## ZnMg2P2 (No. 156), Mg-site Li (Li_Mg), under growth conditions most conducive to the defect, on the 1a site at (0, 0, 0)
r2SCAN with HSE06 band edges results
E_form at the VBM (q = 0): 1.03 eV
E_form at the VBM (q = -1): 1.03 eV

## CaZrO3 (calcium zirconate) (No. 161), for T = 600 K
r2SCAN results
median mean free path of heat carriers: 20 nm
κ-weighted median phonon speed: 3.7 km/s
thermal-conductivity-weighted median phonon lifetime: 4.7 ps

## RhPrGe (No. 62)
r2SCAN results
nearest-neighbour Rh–Ge distance: 2.59 Å
nearest-neighbour Pr–Rh distance: 3.00 Å

## HfSc2Ag2S6 (No. 162)
r2SCAN with spin–orbit coupling results
remark: The undoped crystal's own electrons and holes change the coefficient by 10 μV/K or more up to 10¹⁸ per cm³ at 900 K, and the second set's often at heavier doping and lower temperature too. Those values hang on the gap, and on giving electrons and holes the same relaxation time. r2SCAN usually makes a gap too narrow. HSE06 gives these bands a gap of 1.82 eV
σ/τ (undoped, 600 K): 9.6e-05 ×10¹⁸ per Ω m s
σ/τ (undoped, 900 K): 0.0097 ×10¹⁸ per Ω m s

## Pb2Rb2Ge2O7 (No. 164)
r2SCAN+rVV10 results
theoretical density: 5.94 g/cm^3
ΔE vs. competing phases: -48 meV atom⁻¹
E_coh per atom: 4.56 eV atom⁻¹

## Al3Cu3Pt4 (11-20) surface (No. 156), d_slab = 8.3 Å
r2SCAN results
surface energy σ: 1.5 J/m2

## Zn3Cu2Sr (No. 191)
r2SCAN results
theoretical density: 6.62 g/cm^3
ΔE vs. competing phases: 28 meV atom⁻¹
E_coh per atom: 2.51 eV atom⁻¹
DOS(EF): 0.53 per eV per atom

## Zn2MgO3 (No. 44), Mg-site Li (Li_Mg)
r2SCAN with HSE06 band edges results
remark: further charges may be stable
photoluminescence linewidth at room temperature for recombination of a conduction-band electron with the defect in charge state 0: 0.51 eV

## InYb3C (No. 221), -1% strain applied along the [111] axis
SCAN results
remark: 4f levels left out
calculated band gap Eg: 0.0 eV

## ZrRu4Zn2Ge (P4/mmm)
r2SCAN results
ħω_p (intraband, unscreened): 4.66 eV
lowest unscreened intraband plasma energy over electric-field directions: 4.30 eV
lowest volume plasmon energy Ep: 19.30 eV
solar energy absorption of an opaque layer: 43 %
T_lum (film thickness 10 nm): 31 %
width of the energy range where the principal components of Re ε differ in sign: 0.00 eV

## Mg(NO3)2·2H2O (No. 14)
r2SCAN+rVV10 results
root-mean-square displacement of magnesium atoms along a at 298 K: 0.098 Å
rms displacement u_rms of Mg along [010] at T = 298 K: 0.114 Å
√⟨u_c²⟩ of Mg at 298 K: 0.105 Å
root-mean-square displacement of nitrogen atoms along a at 298 K: 0.111 Å
rms displacement u_rms of N along [010] at T = 298 K: 0.114 Å
√⟨u_c²⟩ of N at 298 K: 0.105 Å

## VGaInF6 (No. 149)
r2SCAN+U and HSE06 results
vibrational frequency with the highest IR intensity: 388 cm^-1
integrated IR intensity (strongest peak): 833 km/mol
ΣI_IR: 2126 km/mol
ωLO,max: 520 cm^-1